First-principles data

| crystal | symmetry | system | functional | remark | result | experiment |
|---|---|---|---|---|---|---|
| AgGa2PdSc4 | R-3m, no. 166 | - | r2SCAN meta-GGA | - | volume-normalised absorption cross-section of a small spherical particle in water over 400–700 nm 19 μm²/μm³; volume-normalised absorption cross-section of a small spherical particle in water over 700–1350 nm 9.9 μm²/μm³ | - |
| Al6NbNi4W | C2/m, no. 12 | - | HISS | - | mean density of states in a window of roughly ±0.4 eV centred on EF 0.339 states/eV per atom | - |
| zinc-blende GaAs | F-43m | Si on As's site next to Sn on Ga's site | HSE06 hybrid DFT | - | net spin moment at charge 0 0 μ_B | - |
| Cu3NbS4(110)/Cr2O3(01-12) stack | - | - | r2SCAN+rVV10 | - | work of separation W_sep 0.829 J m-2; shortest nearest-neighbour distance across the interface 1.90 Å; interface dipole potential 0.621 eV | - |
| NiRhIr4 | P4/mmm | - | r2SCAN meta-GGA | metallic, and in good metals electrons carry most of the heat | K/G 1.70; speed of sound (longitudinal) 5.58 km s⁻¹; speed of sound (transverse waves) 3.20 km s⁻¹; average sound speed v_avg 3.56 km s⁻¹; Debye temperature θD 444 K; minimum lattice contribution to the thermal conductivity 1.2 W/m-K | - |
| Bi2CaSc | R-3m, no. 166 | - | r2SCAN+rVV10 | - | 11 component of the elastic stiffness tensor in Voigt notation 65.6 GPa; 12 component of the elastic stiffness tensor in Voigt notation 30.4 GPa; 13 component of the elastic stiffness tensor in Voigt notation 44.3 GPa; 33 component of the elastic stiffness tensor in Voigt notation 60.8 GPa; 44 component of the elastic stiffness tensor in Voigt notation 33.8 GPa; 14 component of the elastic stiffness tensor in Voigt notation 18.9 GPa | - |
| ordered Mg0.4Zn0.6Se0.2S0.8 | I-4m2, no. 119 | Co_Mg center, at the chemical potential limit most favorable to the defect | r2SCAN with HSE06 band edges | further charges may be stable | defect formation energy at mid-gap 0.07 eV | - |
| Br2PPb4Sb | P2/m, no. 10 | - | PET-OMat-S (machine-learned potential) | - | lowest zone-center optical phonon frequency (negative if imaginary) 11.75 cm⁻¹ | - |
| CoGa3GeY | I4mm, no. 107 | - | r2SCAN meta-GGA | metallic, and in good metals electrons carry most of the heat | K/G 1.71; speed of sound (longitudinal) 5.01 km s⁻¹; speed of sound (transverse waves) 2.87 km s⁻¹; average sound speed v_avg 3.19 km s⁻¹; Debye temperature θD 368 K; minimum lattice contribution to the thermal conductivity 0.90 W/m-K | - |
| ZrOTe | P4/nmm | F on Te's site | DD-RSH-CAM | further charges may be stable | (+1/0) charge transition level above the VBM 1.26 eV; (+1/0) charge transition level below the CBM 0.04 eV | - |
| Ba7CaIr2O12 | R32 | - | r2SCAN meta-GGA | - | B0 96 GPa | - |
| Ca2Rh | I4/mcm, no. 140 | - | HSE06 hybrid DFT | - | mean atomic volume 26.0 Å3/atom | - |
| Pt2SnSr2 | C2/c, no. 15 | - | r2SCAN meta-GGA | - | ρλ along the worst axis 36.0 ×10⁻¹⁶ Ω m² | - |
| Ti2NiAs | P21/m | (100) surface, 9.3 Å film | r2SCAN meta-GGA | - | WF 4.14 eV | - |
| Ca2CuGe2As | P3m1 | - | r2SCAN meta-GGA | - | B0 61 GPa | - |
| AuCu14Pt | Amm2, no. 38 | - | r2SCAN meta-GGA | - | plasma frequency 6.41 eV; rms band velocity at the Fermi level 7.90 ×10⁵ m/s; bulk resistivity × electron mean free path 10.1 ×10⁻¹⁶ Ω m²; plasma frequency along the direction where it is lowest 5.76 eV; largest principal plasma frequency 7.01 eV; product of resistivity and electron mean free path along the most favourable axis 9.01 ×10⁻¹⁶ Ω m² | - |
| Heusler Cu2InMn | - | - | DFT (PBE) | - | magnetic moment per atom 0.94 μB per atom | saturation moment per atom = 0.988 μB (L21, spontaneous magnetisation at 4.2 or 5 K) |
| ordered Ga0.5Al0.5P (11-20) | R3m, no. 160 | terminated by GaAlP2 over GaAlP2, from the bulk band edges | HSE06 hybrid DFT | - | surface ionisation energy 5.97 eV | - |
| LaN4ZnZr2 | Cmcm, no. 63 | - | r2SCAN meta-GGA | - | fraction of daylight transmitted by a 10-nm-thick film 74 %; spectral width of the indefinite-permittivity range 1.02 eV; avg. Im ε_inter for λ from 800 to 2500 nm 5.0 | - |
| BaSnF4 | P4/nmm | F vacancy, site 2c at 0.25 0.25 0.81 | r2SCAN+rVV10 with HSE06 band edges | - | zero-phonon line for hole capture in charge state 0 3.50 eV; reorganisation energy λ for hole capture by a centre of charge 0 1.30 eV; luminescence band maximum for radiative capture of a hole by the defect with charge 0 2.20 eV; FWHM at 300 K of the luminescence from hole capture by a centre of charge 0 0.64 eV | - |
| Ba2GeInPd6 | C2/m, no. 12 | - | r2SCAN meta-GGA | - | 44 component of the elastic stiffness tensor in Voigt notation 28.6 GPa; 55 component of the elastic stiffness tensor in Voigt notation 23.2 GPa; 66 component of the elastic stiffness tensor in Voigt notation 31.5 GPa; 15 component of the elastic stiffness tensor in Voigt notation -7.3 GPa; 25 component of the elastic stiffness tensor in Voigt notation -15.2 GPa; 35 component of the elastic stiffness tensor in Voigt notation -9.0 GPa | - |
| Mo2Nb3Ta2 | R-3m, no. 166 | - | r2SCAN+SOC | - | mean density of states in a window of roughly ±0.2 eV centred on EF 0.940 states/eV per atom | - |
| cristobalite-type boron arsenate | I-4, no. 82 | As_i center, at the chemical potential limit most favorable to the defect | r2SCAN with HSE06 band edges | - | E_form at the VBM (q = +5) -3.95 eV; E_form at the VBM (q = +4) -3.00 eV; E_form at the VBM (q = +3) -3.60 eV; E_form at the VBM (q = +2) -1.01 eV; E_form at the VBM (q = +1) 1.04 eV; E_form at the VBM (q = 0) 4.45 eV | - |
| NiPtAg2 | P4mm | - | r2SCAN+SOC | - | orbital magnetic moment of nickel with spins along c 0.053 μ_B; Pt orbital moment for magnetization along [110] 0.087 μ_B | - |